Q: What does r2SCAN+rVV10 give for Cs₃La₂AcSe₆ (No. 12)?
A: The number of electrons in occupied 5f states per Ac atom is 0.5, the actinium 5f band centre (filled states only, valence band top at zero) is -1.94 eV, the number of electrons in occupied 4p states per Se atom is 4.9 and the selenium 4p band centre (filled states only, valence band top at zero) is -0.93 eV.